cubic Cu6In2N [Fm-3m] by AM05 => cell volume V (36 atoms) 468.2 Å³, volume per atom 13.01 Å³
orthorhombic Cu2SiSe3 [Cmc2_1] by B3LYP => cell volume V (Z = 4) 533.9 Å³
orthorhombic Sc7Ni2Ga [Pmmn] by DFT (r2SCAN) => cell volume V 1593 Å³, number of atoms in the cell 80
rhombohedral Pb4Sn3Te7 [R3m] by PET-OMat-S (machine-learned potential) => cell volume V (hexagonal axes) 1443 Å³, number of formula units Z 3